We ran DFT-r2SCAN on GaHoNi [Pnma] and found that its single-crystal elastic constant C44 is 44.2 GPa, its single-crystal elastic constant C55 is 13.0 GPa and its single-crystal elastic constant C66 is 29.8 GPa.
We ran DFT-r2SCAN on YReB4 [Pbam] and found that its single-crystal elastic constant C11 is 517 GPa, its single-crystal elastic constant C12 is 103 GPa, its single-crystal elastic constant C13 is 105 GPa, its single-crystal elastic constant C22 is 517 GPa, its single-crystal elastic constant C23 is 110 GPa and its single-crystal elastic constant C33 is 478 GPa.